First-principles data

Within r2SCAN+U, O8P2RaV (C2/m) is found to have an energy above hull (E_hull) of 0.0 meV atom⁻¹, a ρ_calc of 4.61 g cm⁻³ and a DFT+SOC formation energy of -2.793 eV/atom.